Simulation summary

Calculations on AgInO2 [R-3m] (temperature: 300, grain: 50) with Boltzmann equation in PET-MAD, on a structure that the potential relaxed and DFT didn't yield a mean LTC in 50 nm grains at 300 K from Boltzmann transport calculations using a machine-learned force field of 7.82 W/m-K.